MoS2 on In2Se3-tet; HSE06 with r2SCAN's spin-orbit shift; calculated band gap Eg of In2Se3-tet 1.504 eV; calculated band gap Eg of MoS2 2.074 eV
Y2IrPdGa4 (Amm2); DFT-r2SCAN; ρλ product along the least favorable axis 22.2 ×10⁻¹⁶ Ω m²